HSE06 predicts that Cl on O's site in ZrSiO4 (I41/amd) has a transition level above valence band (+1/-1) of 5.03 eV and a transition level below conduction band (+1/-1) of 1.42 eV.
HSE06 predicts that interstitial N in SrSi<sub>7</sub>N<sub>10</sub> (No. 7) has a transition level above valence band (+2/+1) of 1.06 eV, a transition level below conduction band (+2/+1) of 4.26 eV, a transition level above valence band (+1/0) of 1.65 eV, a transition level below conduction band (+1/0) of 3.67 eV, a transition level above valence band (0/-1) of 2.79 eV and a transition level below conduction band (0/-1) of 2.53 eV.
HSE06 gives Sb on the Sn site in Ag<sub>2</sub>SnTeSe<sub>2</sub> (No. 36) a transition level above valence band (+1/0) of 0.40 eV, a transition level below conduction band (+1/0) of 0.34 eV, a transition level above valence band (0/-1) of 0.49 eV and a transition level below conduction band (0/-1) of 0.25 eV.
HSE06 predicts that a H interstitial defect in ABW-type RbAlSiO<sub>4</sub> has a transition level above valence band (+1/-1) of 4.10 eV and a transition level below conduction band (+1/-1) of 2.15 eV.
r²SCAN gives Na on Si's site in amorphous Si3N4 (mean over sites) (remark: the same calculation in HSE06 failed its lab check in oxides; a learned potential made the glass) a transition level above valence band (-1/-2) of 1.31 eV, a transition level above valence band (-2/-3) of 1.67 eV and a transition level above valence band (-1/-3) of 1.49 eV.
r2SCAN with HSE06 band edges predicts that Si on the Ti site in baddeleyite-type titanium(IV) oxide has a transition level above valence band (+1/0) of 0.76 eV and a transition level below conduction band (+1/0) of 3.08 eV.
HSE06 predicts that S on F's site in CaAlSiO4F (C2/c) (remark: further charges may be stable) has a transition level above valence band (+3/+1) of 1.80 eV, a transition level below conduction band (+3/+1) of 5.47 eV, a transition level above valence band (+1/0) of 2.78 eV, a transition level below conduction band (+1/0) of 4.49 eV, a transition level above valence band (0/-1) of 2.81 eV and a transition level below conduction band (0/-1) of 4.46 eV.
r2SCAN+rVV10 with HSE06 band edges gives Te on the Sb site in Sr<sub>2</sub>MgSb<sub>2</sub> (No. 36) (site at 0 0.44 0.79, multiplicity 4, Wyckoff letter a) a transition level above valence band (+1/0) of 1.34 eV and a transition level below conduction band (+1/0) of 0.02 eV.
HSE06 predicts that the Ca vacancy in ordered Ba<sub>0.5</sub>Ca<sub>0.5</sub>O (No. 62) (remark: further charges may be stable) has a transition level above valence band (+1/0) of 0.03 eV, a transition level below conduction band (+1/0) of 4.24 eV, a transition level above valence band (0/-2) of 0.84 eV and a transition level below conduction band (0/-2) of 3.43 eV.
r2SCAN with HSE06 band edges gives the Cu vacancy in La<sub>3</sub>Cu<sub>3</sub>Sb<sub>4</sub> (No. 220) a transition level above valence band (0/-1) of 0.02 eV and a transition level below conduction band (0/-1) of 0.51 eV.
r2SCAN with HSE06 band edges gives a Cu interstitial defect in α-phosphorus(V) nitride (No. 15) a transition level above valence band (+2/+1) of 0.23 eV, a transition level below conduction band (+2/+1) of 4.83 eV, a transition level above valence band (+1/-1) of 2.87 eV and a transition level below conduction band (+1/-1) of 2.18 eV.
HSE06 predicts that Mg on the Ga site in SrGa<sub>2</sub>Ge<sub>2</sub>O<sub>8</sub> (No. 14) (crystallographic site 4e, x/a = 0.43, y/b = 0.08, z/c = 0.73) has a transition level above valence band (0/-1) of 1.22 eV and a transition level below conduction band (0/-1) of 3.93 eV.
r2SCAN with HSE06 band edges gives Co on the Mg site in Mg<sub>2</sub>ZnP<sub>2</sub> (No. 156) (site at 0 0 0, multiplicity 1, Wyckoff letter a) (remark: further charges may be stable) a transition level above valence band (+2/0) of 0.11 eV, a transition level below conduction band (+2/0) of 1.54 eV, a transition level above valence band (0/-1) of 1.12 eV and a transition level below conduction band (0/-1) of 0.53 eV.
r2SCAN with HSE06 band edges predicts that N on the O site in KErO<sub>2</sub> (No. 166) (remark: 4f levels left out) has a transition level above valence band (+2/+1) of 0.68 eV, a transition level below conduction band (+2/+1) of 4.96 eV, a transition level above valence band (+1/0) of 1.36 eV and a transition level below conduction band (+1/0) of 4.28 eV.
r2SCAN+rVV10 with HSE06 band edges gives Ga on Sn's site in SnF4 (I4/mmm) (remark: further charges may be stable) a transition level above valence band (0/-1) of 2.84 eV and a transition level below conduction band (0/-1) of 2.84 eV.
HSE06 predicts that Mg on Cu's site next to N on O's site in Cu2O (Pn-3m) (remark: Mg_Cu–N_O(+1) has rearranged away from the named sites; Mg_Cu–N_O(0) has rearranged away from the named sites) has a transition level above valence band (+1/0) of 0.05 eV and a transition level below conduction band (+1/0) of 1.98 eV.